{"formula": "C18H17ClFNOS", "sg": "P21", "xc": "r²SCAN+rVV10", "shortest H–N bond length [Å]": 1.01, "shortest C–H bond length [Å]": 1.08, "shortest C–O bond length [Å]": 1.22, "shortest C–F bond length [Å]": 1.34, "minimum C–C interatomic distance [Å]": 1.38, "shortest C–N bond length [Å]": 1.39}
{"formula": "tetragonal La2Hf2O5Te2", "sg": "I4/mmm", "xc": "r²SCAN+rVV10", "shortest Hf–O bond length [Å]": 1.93, "shortest La–O bond length [Å]": 2.59, "shortest La–Te bond length [Å]": 3.19}
{"formula": "WTeO6", "sg": "R-3", "xc": "r²SCAN", "shortest Te–O bond length [Å]": 1.90, "shortest W–O bond length [Å]": 1.90}
{"formula": "Hf4Rh7Sn6", "sg": "Im-3m", "xc": "r²SCAN", "shortest Rh–Sn bond length [Å]": 2.65, "shortest Hf–Rh bond length [Å]": 3.01}
{"formula": "trigonal BaHgCdBr6", "sg": "P312", "xc": "r²SCAN+rVV10", "shortest Cd–Br bond length [Å]": 2.77, "shortest Hg–Br bond length [Å]": 2.81, "shortest Ba–Br bond length [Å]": 3.21}
{"formula": "Ti4Ta2Sn3C3", "sg": "C2/c", "xc": "r²SCAN", "shortest Ta–C bond length [Å]": 2.14, "shortest Ti–C bond length [Å]": 2.14, "shortest Ti–Sn bond length [Å]": 2.93}
{"formula": "tetragonal CoNi12Sb3", "sg": "P4/mmm", "xc": "r²SCAN", "shortest Co–Ni bond length [Å]": 2.46, "minimum Ni–Ni interatomic distance [Å]": 2.46, "shortest Ni–Sb bond length [Å]": 2.58}
{"formula": "tetragonal Sc5Mg2Rh2Pt", "sg": "P4/mbm", "xc": "r²SCAN", "shortest Sc–Rh bond length [Å]": 2.62, "shortest Sc–Pt bond length [Å]": 2.84, "shortest Mg–Rh bond length [Å]": 2.97}
{"formula": "monoclinic Ba2VO3(PO4)", "sg": "Cm", "xc": "r²SCAN", "shortest P–O bond length [Å]": 1.52, "shortest V–O bond length [Å]": 1.67, "shortest Ba–O bond length [Å]": 2.64}
{"formula": "orthorhombic VRhIr4", "sg": "Cmmm", "xc": "r²SCAN", "shortest V–Ir bond length [Å]": 2.64, "shortest Rh–Ir bond length [Å]": 2.65}
{"formula": "orthorhombic La2RuIrIn4", "sg": "Amm2", "xc": "r²SCAN", "shortest La–Ru bond length [Å]": 2.46, "shortest La–Ir bond length [Å]": 2.73, "shortest Ir–In bond length [Å]": 2.82}